First-principles data

r2SCAN with HSE06 band edges predicts that a Vac_O center in Bi1 O2 (space group C2/c) (Wyckoff site 8f, x = 0.09, y = 0.08, z = 0.98) (remark: further charges may be stable) has a photoluminescence linewidth at room temperature for recombination of a valence-band hole with the defect in charge state 0 of 0.45 eV.
r²SCAN predicts that H7 Mg1 Nd1 Ni4 (space group F4̄3m) has an Im ε_inter at ħω = 0.75 eV of 22, an Im ε_inter at ħω = 1.25 eV of 11, an Im ε_inter at ħω = 1.5 eV of 18 and an Im ε_inter at ħω = 2 eV of 11.
optB88-vdW gives Bi6S4Se2Te3 (space group Cm) a calculated direct gap E_g,dir of 0.465 eV.
r²SCAN gives Au1 Cu1 Mg3 Pt1 Y3 (space group P6̄) a volume per atom of 21.7 A^3/atom.